Computed values

r2SCAN+rVV10 run on C8H2ClIN2S2Se2 (space group Pc) finished: ⟨q_Bader⟩(C) = 0.11 e, ⟨q_Bader⟩(H) = 0.09 e, ⟨q_Bader⟩(N) = -1.28 e, ⟨q_Bader⟩(Se) = 0.44 e, ⟨q_Bader⟩(S) = 0.27 e, ⟨q_Bader⟩(I) = 0.28 e
r2SCAN+rVV10 run on rhombohedral AmTe₂Tl (space group R3̄m, rhombohedral) finished: ⟨q_Bader⟩(Tl) = 0.48 e, ⟨q_Bader⟩(Am) = 1.45 e, ⟨q_Bader⟩(Te) = -0.97 e
r2SCAN run on orthorhombic AlO₄RbTi (space group Pna2₁, orthorhombic) finished: ⟨q_Bader⟩(Rb) = 0.89 e, ⟨q_Bader⟩(Al) = 2.56 e, ⟨q_Bader⟩(Ti) = 2.26 e, ⟨q_Bader⟩(O) = -1.43 e
r2SCAN run on InSbO4 (space group P21/c) finished: ⟨q_Bader⟩(In) = 2.04 e, ⟨q_Bader⟩(Sb) = 3.11 e, ⟨q_Bader⟩(O) = -1.29 e
r2SCAN+rVV10 run on Li2ZrGeTe4 (space group P2/m) finished: ⟨q_Bader⟩(Li) = 0.90 e, ⟨q_Bader⟩(Zr) = 1.81 e, ⟨q_Bader⟩(Ge) = 0.53 e, ⟨q_Bader⟩(Te) = -1.03 e
r2SCAN run on tetragonal AuInMgTi (space group P4mm, tetragonal) finished: ⟨q_Bader⟩(Mg) = 1.56 e, ⟨q_Bader⟩(Ti) = 1.21 e, ⟨q_Bader⟩(Au) = -1.75 e, ⟨q_Bader⟩(In) = -1.01 e
r2SCAN+rVV10 run on triclinic C₁₀H₈AgN₂O₁₀V₄ (space group P1̄, triclinic) finished: ⟨q_Bader⟩(Ag) = 0.62 e, ⟨q_Bader⟩(V) = 2.24 e, ⟨q_Bader⟩(C) = 0.21 e, ⟨q_Bader⟩(O) = -0.99 e, ⟨q_Bader⟩(N) = -1.31 e, ⟨q_Bader⟩(H) = 0.11 e
r2SCAN+rVV10 run on monoclinic K₂PbS₄Th (space group P2/m, monoclinic) finished: ⟨q_Bader⟩(K) = 0.81 e, ⟨q_Bader⟩(Pb) = 1.06 e, ⟨q_Bader⟩(Th) = 2.35 e, ⟨q_Bader⟩(S) = -1.26 e
r2SCAN run on monoclinic NNi₂Ti₆ (space group C2/m, monoclinic) finished: ⟨q_Bader⟩(Ti) = 0.99 e, ⟨q_Bader⟩(Ni) = -2.01 e, ⟨q_Bader⟩(N) = -1.93 e
r2SCAN run on orthorhombic AgErSe₂ (space group P2₁2₁2₁, orthorhombic) finished: ⟨q_Bader⟩(Ag) = 0.33 e, ⟨q_Bader⟩(Er) = 1.91 e, ⟨q_Bader⟩(Se) = -1.12 e
r2SCAN run on triclinic CsF₈H₂Tc (space group P1̄, triclinic) finished: ⟨q_Bader⟩(Cs) = 0.96 e, ⟨q_Bader⟩(Tc) = 2.73 e, ⟨q_Bader⟩(H) = 0.75 e, ⟨q_Bader⟩(F) = -0.65 e
r2SCAN+rVV10 run on monoclinic AlF₅In₂ (space group C2/c, monoclinic) finished: ⟨q_Bader⟩(In) = 0.88 e, ⟨q_Bader⟩(Al) = 2.64 e, ⟨q_Bader⟩(F) = -0.88 e
r2SCAN run on monoclinic AgAu₂Ga (space group P2₁/c, monoclinic) finished: ⟨q_Bader⟩(Au) = -0.41 e, ⟨q_Bader⟩(Ag) = 0.18 e, ⟨q_Bader⟩(Ga) = 0.64 e
r2SCAN run on orthorhombic MgNZr₃ (space group Pmmm, orthorhombic) finished: ⟨q_Bader⟩(Mg) = 1.14 e, ⟨q_Bader⟩(Zr) = 0.39 e, ⟨q_Bader⟩(N) = -2.29 e
r2SCAN run on orthorhombic BaClO₄Re (space group Pmn2₁, orthorhombic) finished: ⟨q_Bader⟩(Ba) = 1.69 e, ⟨q_Bader⟩(Re) = 2.96 e, ⟨q_Bader⟩(O) = -0.96 e, ⟨q_Bader⟩(Cl) = -0.80 e
r2SCAN run on orthorhombic Cu₂GaSrZn (space group Imm2, orthorhombic) finished: ⟨q_Bader⟩(Sr) = 1.38 e, ⟨q_Bader⟩(Cu) = -0.41 e, ⟨q_Bader⟩(Zn) = -0.32 e, ⟨q_Bader⟩(Ga) = -0.23 e
r2SCAN run on tetragonal Au₄Cu₁₅Mn (space group P4/mmm, tetragonal) finished: ⟨q_Bader⟩(Mn) = 0.70 e, ⟨q_Bader⟩(Cu) = 0.11 e, ⟨q_Bader⟩(Au) = -0.59 e
r2SCAN run on Cu7Si2 (space group P-3m1) finished: ⟨q_Bader⟩(Cu) = -0.02 e, ⟨q_Bader⟩(Si) = 0.05 e
r2SCAN+U run on tetragonal BaCs₂O₇U₂ (space group I4/mmm, tetragonal) finished: ⟨q_Bader⟩(Cs) = 0.84 e, ⟨q_Bader⟩(Ba) = 1.60 e, ⟨q_Bader⟩(U) = 2.79 e, ⟨q_Bader⟩(O) = -1.27 e
r2SCAN+rVV10 run on monoclinic Cl₆Cu₂K₂Mg (space group C2/m, monoclinic) finished: ⟨q_Bader⟩(K) = 0.87 e, ⟨q_Bader⟩(Cu) = 0.59 e, ⟨q_Bader⟩(Mg) = 1.74 e, ⟨q_Bader⟩(Cl) = -0.78 e
r2SCAN run on orthorhombic N₄TaY₃ (space group Cmmm, orthorhombic) finished: ⟨q_Bader⟩(Y) = 1.84 e, ⟨q_Bader⟩(Ta) = 2.20 e, ⟨q_Bader⟩(N) = -1.93 e
r2SCAN run on tetragonal AuNb₂Pd₉ (space group P4/mmm, tetragonal) finished: ⟨q_Bader⟩(Nb) = 1.53 e, ⟨q_Bader⟩(Pd) = -0.31 e, ⟨q_Bader⟩(Au) = -0.25 e
r2SCAN+rVV10 run on monoclinic BrI₅In₆ (space group C2/m, monoclinic) finished: ⟨q_Bader⟩(In) = 0.63 e, ⟨q_Bader⟩(I) = -0.62 e, ⟨q_Bader⟩(Br) = -0.72 e
r2SCAN run on orthorhombic Ag₆Pd₆Sr (space group Immm, orthorhombic) finished: ⟨q_Bader⟩(Sr) = 1.46 e, ⟨q_Bader⟩(Pd) = -0.28 e, ⟨q_Bader⟩(Ag) = 0.04 e